Computed values

Ni6GeAs (space group P4/mmm) by r2SCAN → Fermi-level DOS projected onto Ni 3d orbitals (per eV per Ni atom) 0.60, Fermi-level DOS projected onto Ge 4s orbitals (per eV per Ge atom) 0.016, Fermi-level DOS projected onto Ge 4p orbitals (per eV per Ge atom) 0.18, Fermi-level DOS projected onto As 4s orbitals (per eV per As atom) 0.024, Fermi-level DOS projected onto As 4p orbitals (per eV per As atom) 0.49
tetragonal NbFe₂Ir (space group P4/mmm) by r2SCAN → Fermi-level DOS projected onto Nb 4d orbitals (per eV per Nb atom) 0.57, Fermi-level DOS projected onto Fe 3d orbitals (per eV per Fe atom) 0.70, Fermi-level DOS projected onto Ir 5d orbitals (per eV per Ir atom) 0.31
monoclinic TlRu₂O₈ (space group C2/m) by r2SCAN → Fermi-level DOS projected onto Tl 6s orbitals (per eV per Tl atom) 0.020, Fermi-level DOS projected onto Tl 6p orbitals (per eV per Tl atom) 0.17, Fermi-level DOS projected onto Ru 4d orbitals (per eV per Ru atom) 1.21, Fermi-level DOS projected onto O 2p orbitals (per eV per O atom) 0.47
tetragonal La₂YZrO (space group P4/mmm) by r2SCAN+rVV10 → Fermi-level DOS projected onto La 5d orbitals (per eV per La atom) 0.64, Fermi-level DOS projected onto La 4f orbitals (per eV per La atom) 0.083, Fermi-level DOS projected onto Y 4d orbitals (per eV per Y atom) 0.43, Fermi-level DOS projected onto Zr 4d orbitals (per eV per Zr atom) 0.95, Fermi-level DOS projected onto O 2p orbitals (per eV per O atom) 0.011
tetragonal ordered Pd₃Ga₀.₅Al₀.₅ (space group P4/mmm) by r2SCAN → Fermi-level DOS projected onto Pd 4d orbitals (per eV per Pd atom) 0.81, Fermi-level DOS projected onto Ga 4s orbitals (per eV per Ga atom) 0.23, Fermi-level DOS projected onto Ga 4p orbitals (per eV per Ga atom) 0.14, Fermi-level DOS projected onto Al 3p orbitals (per eV per Al atom) 0.14
tetragonal La₃O₄Te (space group P4/mmm) by r2SCAN → Fermi-level DOS projected onto La 5d orbitals (per eV per La atom) 0.012, Fermi-level DOS projected onto La 4f orbitals (per eV per La atom) 0.032, Fermi-level DOS projected onto O 2p orbitals (per eV per O atom) 0.39, Fermi-level DOS projected onto Te 5s orbitals (per eV per Te atom) 0.006, Fermi-level DOS projected onto Te 5p orbitals (per eV per Te atom) 0.82
tetragonal Rh₃Ir₄ (space group I4/mmm) by r2SCAN → Fermi-level DOS projected onto Rh 4d orbitals (per eV per Rh atom) 0.99, Fermi-level DOS projected onto Ir 5d orbitals (per eV per Ir atom) 0.79
monoclinic Ag₂CoCr₂S₆ (space group C2/m) by r2SCAN → Fermi-level DOS projected onto Ag 4d orbitals (per eV per Ag atom) 0.007, Fermi-level DOS projected onto Co 3d orbitals (per eV per Co atom) 0.027, Fermi-level DOS projected onto Cr 3d orbitals (per eV per Cr atom) 0.10, Fermi-level DOS projected onto S 3p orbitals (per eV per S atom) 0.076
orthorhombic Hf₃TaNi₂ (space group Fmm2) by r2SCAN → Fermi-level DOS projected onto Hf 5d orbitals (per eV per Hf atom) 0.80, Fermi-level DOS projected onto Ta 5d orbitals (per eV per Ta atom) 0.91, Fermi-level DOS projected onto Ni 3d orbitals (per eV per Ni atom) 0.27
tetragonal Ba₂Zn₄Ga₃Ge (space group P4̄m2) by r2SCAN → Fermi-level DOS projected onto Ba 5d orbitals (per eV per Ba atom) 0.59, Fermi-level DOS projected onto Zn 3d orbitals (per eV per Zn atom) 0.017, Fermi-level DOS projected onto Ga 4s orbitals (per eV per Ga atom) 0.062, Fermi-level DOS projected onto Ga 4p orbitals (per eV per Ga atom) 0.62, Fermi-level DOS projected onto Ge 4s orbitals (per eV per Ge atom) 0.047, Fermi-level DOS projected onto Ge 4p orbitals (per eV per Ge atom) 0.58
tetragonal CaPtAl₆ (space group P4/mmm) by r2SCAN → Fermi-level DOS projected onto Ca 3d orbitals (per eV per Ca atom) 0.27, Fermi-level DOS projected onto Pt 5d orbitals (per eV per Pt atom) 0.094, Fermi-level DOS projected onto Al 3p orbitals (per eV per Al atom) 0.30
orthorhombic Ba₆Mg₅Zn (space group Cmmm) by r2SCAN → Fermi-level DOS projected onto Ba 5d orbitals (per eV per Ba atom) 1.06, Fermi-level DOS projected onto Zn 3d orbitals (per eV per Zn atom) 0.004